Calculated properties

Ru₂Mg₂Li₄O₉ (C2/m) / r2SCAN meta-GGA / formation energy from the elements: -1.95 eV/atom
Zr2Ir (I4/mcm) / r2SCAN+rVV10 / total solar absorptance of a smooth, flat surface: 41 % / plasmonic quality factor −ε1/ε2 at 633 nm: 0.00 / reflectance (633 nm): 55 % / daylight transmittance at a film thickness of 10 nm: 21 % / reflectance difference between polarizations at 633 nm: 5 points / average interband ε2 from 800 to 2500 nm: 49.7
IrPtLi₂Te₄ (P3̄m1) / r2SCAN meta-GGA / shear modulus of elasticity: 17 GPa / elastic modulus (E): 45 GPa
Bi₂SnPb (P3m1), (112̄0) facet, 5.1 Å thin film / SevenNet-l3i5 (machine-learned potential) / surface energy per unit area: 0.11 J/m2
BaNaH₃ (R3̄c) / GW (G0W0 from r2SCAN) / computed band gap: 4.94 eV
HgInTe2Br (Pmn21) / r2SCAN+rVV10 / total magnetic moment per atom: 0.00 μB per atom
rock-salt CsF (Fm3̄m) / GGA-PBE / arithmetic mean of the Voigt and Reuss shear moduli: 9.53 GPa / Hill-averaged Young's modulus: 24.80 GPa / elastic tensor component C11: 37.43 GPa / elastic tensor component C12: 12.57 GPa / elastic tensor component C44: 7.97 GPa / VRH Poisson's ratio: 0.302; vs lab value: shear modulus 9.61 GPa (NaCl structure, polycrystal, 298 K, Voigt-Reuss-Hill average of single-crystal constants, from single-crystal elastic constants), Young's modulus 25.41 GPa (NaCl structure, polycrystal, 298 K, Voigt-Reuss-Hill average of single-crystal constants, from single-crystal elastic constants), C11 50.8 GPa (300 K), C12 13.8 GPa (NaCl structure), C44 7.58 GPa (rocksalt), Poisson's ratio 0.323 (NaCl structure, polycrystal, 298 K, Voigt-Reuss-Hill average of single-crystal constants, from single-crystal elastic constants)
Na₂Te (Fm3̄m) / GGA-PBEsol / lowest ω_opt(Γ) (< 0 if imaginary): 136.7 cm⁻¹